According to DFT (r2SCAN), cubic CoIrGa2 (Fm-3m, cubic) has an absorption of a small sphere in water (400 to 700 nm) of 17 μm²/μm³ and an absorption of a small sphere in water (700 to 1350 nm) of 5.5 μm²/μm³.

According to DFT (r2SCAN), tetragonal Hf2Be2In (P4/mbm, tetragonal) has a magnetic moment of 0.00 μB/atom.

According to rev-vdW-DF2, tetragonal ThOSe (P4/nmm, tetragonal) has a formation energy of -3.06 eV/atom.

According to r2SCAN+rVV10, K3TaS4 (Pnma) has a hole mass (along b) of 1.8 m_e, a hole mass (along a) of 2.2 m_e and a hole mass (along c) of 4.7 m_e.

According to r2SCAN with spin–orbit coupling, free holes in tetragonal SeO2 (P4_2/mbc, tetragonal) has a highest power factor over relaxation time (300 K) of 11 ×10¹⁰ W/(m K² s) and a highest power factor over relaxation time (600 K) of 25 ×10¹⁰ W/(m K² s).

According to r2SCAN shifted to the HSE06 gap, tetragonal CsRbMgF4 (I4mm, tetragonal) has an onset of direct absorption at 1 per μm of 8.50 eV, a theoretical onset above band gap of 0.26 eV, an onset of direct absorption at 10 per μm of 9.32 eV, a direct absorption at 589 nm of 0.00 per μm and an efficiency of an ideal solar cell 0.5 μm thick by direct absorption of 0.0 %.

At the DFT (r2SCAN) level, orthorhombic Pd4GaSn (Pnma, orthorhombic) shows a mean Bader charge (Pd) of -0.34 e, a mean Bader charge (Ga) of 0.63 e and a mean Bader charge (Sn) of 0.73 e.

According to PET-OMat-S (machine-learned potential), a (11-20)-oriented surface of rhombohedral Ba2NiGe (R3m, rhombohedral) (8.5 Å thick layer) has a surface energy of 0.40 J/m2.

According to DFT (r2SCAN), hexagonal Cr4ZnC2P (P-6m2, hexagonal) has a states at the Fermi level per eV per atom of its element (Cr 3d) of 0.91, a states at the Fermi level per eV per atom of its element (Zn 3d) of 0.006, a states at the Fermi level per eV per atom of its element (C 2p) of 0.19 and a states at the Fermi level per eV per atom of its element (P 3p) of 0.42.

At the r2SCAN+rVV10 level, CsPrZnTe3 (Cmcm) (at 300 K) shows a lattice thermal conductivity of 0.89 W/(m K), an isotopically pure lattice thermal conductivity of 0.90 W/(m K), a lattice thermal conductivity in 100 nm grains of 0.76 W/(m K), a lattice thermal diffusivity of 0.83 mm²/s, an isochoric heat capacity of 1.08 MJ/(m³ K) and a heat capacity weighted anharmonic linewidth percent of frequency of 3.1.

At the DFT (r2SCAN) level, cubic Zn2Ti3O8 shows a shear modulus of 55 GPa and a Young's modulus of 147 GPa.

At the DFT (r2SCAN) level, orthorhombic SrSi2O5 (Cmce, orthorhombic) (remark: without LO-TO splitting) shows a highest zone-center phonon of 1123 cm-1.

At the RPBE level, monoclinic Mg48Si34O85(OH)62 (Pm, monoclinic) shows an isotropic shear modulus of 31.9 GPa, an isotropic Young's modulus of 78.6 GPa, an isotropic Poisson's ratio of 0.231, an elastic constant C11 of 42.4 GPa, an elastic constant C12 of 6.7 GPa and an elastic constant C13 of 9.2 GPa.

At the DFT (r2SCAN) level, SrAlSi5O2N7 (P1) (remark: signs depend on the cell's orientation) shows an electrons' part of the Pockels coefficient (r22) of 0.42 pm/V, an electrons' part of the Pockels coefficient (r11) of 0.04 pm/V, an electrons' part of the Pockels coefficient (r12) of -0.30 pm/V, an electrons' part of the Pockels coefficient (r23) of 0.23 pm/V, an electrons' part of the Pockels coefficient (r62) of 0.25 pm/V and an electrons' part of the Pockels coefficient (r33) of -0.05 pm/V.

At the DFT (r2SCAN) level, cubic Ta2CrMn (Fm-3m, cubic) shows a states at the Fermi level per eV per atom of its element (Ta 5d) of 0.27, a states at the Fermi level per eV per atom of its element (Cr 3d) of 0.91 and a states at the Fermi level per eV per atom of its element (Mn 3d) of 0.53.

According to DFT (PBEsol), tetragonal Mn3CoFe6Ni6 (I4mm, tetragonal) (+1.5% uniaxial deformation along [001]) has a density of states within about 0.4 eV of the Fermi level of 1.222 states/eV per atom, a spin polarisation near the Fermi level of 8.78 %, a largest spin moment on one atom of 2.966 μB, an energy relative to the unstrained cell of 1.520 meV/atom and a uniaxial stress, positive in tension of 3.121 GPa.

According to r2SCAN+rVV10, orthorhombic Cs2NiCrS4 (Fddd, orthorhombic) has a quadrupole coupling size (Ni) of 6.54 MHz, a highest NQR line (Ni) of 3.44 MHz, a field gradient Vzz (Cr) of -4.78 ×10²¹ V/m², a field gradient's asymmetry (Cr) of 0.19, a quadrupole coupling size (Cr) of 17.3 MHz and a highest NQR line (Cr) of 8.72 MHz.

At the hybrid DFT (HSE06) level, orthorhombic Ba2AuN (Cmcm, orthorhombic) (remark: doubtful: it includes the strain energy of another functional's geometry) shows an energy relative to the R-3m structure of 5.19 meV/atom.

According to DFT (r2SCAN), cubic MoMnCo2 (Fm-3m, cubic) has a volume of 12.7 Å³/atom.

According to r2SCAN, against HSE06's band edges, interstitial H in Be7C2N2 (Fd-3m) has a defect's donor level, below the conduction-band bottom of 0.37 eV, a defect's acceptor level, above the valence-band top of 1.94 eV, a defect's deepest level, from the nearer band edge of 0.37 eV and a formation energy of interstitial H⁺ at the valence-band top of 1.09 eV.

At the r2SCAN shifted to the HSE06 gap level, tetragonal Rb2BaP4O12 (I-4, tetragonal) shows a refractive index at 589 nm (across c) of 1.55 and a refractive index at 589 nm (along c) of 1.56.

At the r2SCAN+D3(BJ) level, monoclinic ZrSnS2TeSe (Pm, monoclinic) (2/2 SL) shows a volume of 26.2 Å³/atom.

At the r2SCAN+rVV10 level, the (10-1) surface of TiTe3 (P21/m) shows a surface energy of 0.25 J/m2.

At the PET-OMAD-S (machine-learned potential) level, cubic In4Sn4BiSb3 (P-43m, cubic) shows a highest zone-centre vibration of the computed cell of 110.9 cm⁻¹.